Calculated properties

With DFT-r2SCAN, we obtain for F4 Ir1 (space group P2₁2₁2₁, no. 19) a cell volume V of 250.8 Å³, a number of atoms in the cell of 20 and a volume per atom of 12.54 Å³.
With DFT-PBEsol, we obtain for Ag2CdGeS2Se2 (space group C2) a cell volume V of 381.7 Å³, a number of formula units Z of 2 and a volume per atom of 23.86 Å³.